CaNb2O6 (Pbcn) | GW (G0W0@r²SCAN) | theoretical band gap: 5.79 eV
monoclinic RhPd3Si4 (rhodium palladium silicide) (Pm, monoclinic) | r2SCAN | states at the Fermi level per eV per atom of its element (Rh 4d): 0.28 | states at the Fermi level per eV per atom of its element (Pd 4d): 0.14 | states at the Fermi level per eV per atom of its element (Si 3p): 0.19
monoclinic Pu2(CN2)3 (C2/m, monoclinic) | r2SCAN | mean phonon frequency (Pu): 97 cm-1 | mean phonon frequency (C): 847 cm-1 | mean phonon frequency (N): 557 cm-1
tetragonal Nb4O5 (niobium oxide) (P42/nmc, tetragonal) | MS2 | theoretical band gap: 0.00 eV
SiGeS4 (I-4), -1% biaxial strain in the (100) plane | HSE12s | theoretical smallest direct gap: 3.969 eV
monoclinic NaAsS2 (P21/c, monoclinic) | r²SCAN+rVV10 | shear modulus: 11 GPa | Young's modulus: 29 GPa
triclinic Lu6IrBr10 (lutetium iridium bromide) (P-1, triclinic) | r²SCAN+rVV10 | formation energy: -1.74 eV per atom
brownmillerite dicalcium aluminate, antisite Al on the Ca sublattice, in the growth that favours it most | r²SCAN with HSE06 band edges | formation energy with Fermi level in mid gap: 1.07 eV
orthorhombic Mg6GaGe2 (magnesium gallium germanide) (Immm, orthorhombic) | G0W0@r²SCAN | lifetime of electrons at 2 eV by G0W0: 9.9 fs | inelastic mean free path of electrons at 2 eV by G0W0: 8.5 nm | inelastic mean free path of electrons at 5 eV by G0W0: 2.7 nm | lifetime of holes at 2 eV by G0W0: 3.0 fs | inelastic mean free path of holes at 2 eV by G0W0: 1.8 nm
monoclinic calcium pyrotantalate (Ca2Ta2O7) (C2/m, monoclinic), interstitial Ta | DD-RSH-CAM | transition level above valence band (+2/+1): 5.70 eV | transition level below conduction band (+2/+1): 2.67 eV | transition level above valence band (+1/0): 5.82 eV | transition level below conduction band (+1/0): 2.55 eV
rhombohedral ZnGeSe3 (R-3, rhombohedral) | optB86b-vdW (remark: doubtful: it includes the strain energy of another functional's geometry) | formation energy: -0.25 eV per atom
orthorhombic Li2PdO2 (001) on top of cubic BaTe (100) | r²SCAN+rVV10 | work of separation: 0.463 J/m² | shortest distance across: 2.76 Å | interface dipole: -0.700 eV
triclinic C23H28NO3P (P1, triclinic) | r²SCAN+rVV10 | energy above hull: 180 meV/atom | cohesive energy: 4.81 eV/atom | density: 1.31 g/cm³
Zr3Pd4Bi4 (P-43m) | r2SCAN | volume: 24.3 Å³ per atom
wolframite-type gallium tantalate (P2/c, monoclinic), electron carriers | r²SCAN+SOC | Seebeck coefficient at 300 K (doping 1e+18 per cm³): -568 μV/K | Seebeck coefficient at 300 K (doping 1e+19 per cm³): -372 μV/K | Seebeck coefficient at 300 K (doping 1e+20 per cm³): -189 μV/K | Seebeck coefficient at 300 K (doping 1e+21 per cm³): -86 μV/K
Y5AgSe8 (F-43m), at 300 K | r²SCAN+rVV10 | cubic forces at classical thermal displacements percent of harmonic: 21 | four phonon percent of heat carrying phonons scattering: 11 | tunnelling percent of conductivity: 11
monoclinic Y2W2O9 (yttrium tungsten oxide) (P21/c, monoclinic) | r2SCAN | formation energy: -3.01 eV per atom
cubic GaSb (110) on top of rhombohedral RbYS2 (10-14) | r²SCAN+rVV10 | work of separation: 0.39 J/m² | shortest distance across: 2.45 Å | interface dipole: 1.37 eV
amorphous Si87Mg13 oxynitride with 80% N | r²SCAN+rVV10 (remark: a learned potential made the glass) | density: 2.92 g/cm³
tetragonal CdZnTe2 (001) [zincblende (100)]/rock-salt MgO (100) stack | r²SCAN+rVV10 with HSE06 band edges | valence offset (film less substrate): 2.25 eV | conduction offset (film less substrate): -2.91 eV
tetragonal Ti4Ru5Ge (titanium ruthenium germanide) (P4/mmm, tetragonal) | rev-vdW-DF2 | theoretical band gap: 0.00 eV
trigonal CaMg2Sb2 (calcium magnesium antimonide) (P-3m1, trigonal) | r²SCAN+SOC | r2SCAN gap with the coupling: 1.00 eV
trigonal Ta2Ni12Si7 (tantalum nickel silicide) (P-3, trigonal) | MACE-MPA-0 (machine-learned potential) | volume: 12.0 Å³ per atom
monoclinic Li2SnSe3 (lithium tin selenide) (Cc, monoclinic), (010) surface | r²SCAN+rVV10 | surface energy: 0.47 J/m²